First-principles data

With r²SCAN with HSE06 band edges, we obtain for nitrogen substituting for germanium (NGe) in orthorhombic CaMgGe (No. 62) (in the growth that favours it most) (remark: further charges may be stable) an energy of formation for net charge +1 with the electron chemical potential at the VBM of 1.73 eV, an energy of formation for net charge 0 with the electron chemical potential at the VBM of 1.73 eV and an energy of formation for net charge -1 with the electron chemical potential at the VBM of 2.24 eV.

With DFT (r2SCAN), we obtain for rhombohedral Ba8PtAu4 (No. 166) a fraction of daylight transmitted by a 10-nm-thick film of 57 %, a width of the energy range where the principal components of Re ε differ in sign of 0.00 eV and a mean interband ε″ (800–2500 nm) of 27.